Calculated properties

At the PBE+U level, orthorhombic GdRuGeSi (Immm, #71) shows a total magnetic moment per formula unit of 0.06 μB.